According to PET-OMat-S (machine-learned potential), L12 TiPt3 (#221) has a unit cell volume (Z = 1) of 61.40 Å³.
At the r2SCAN level, Hf3TiN2 (#6) shows a unit cell volume of 87.54 Å³ and a number of atoms in the cell of 6.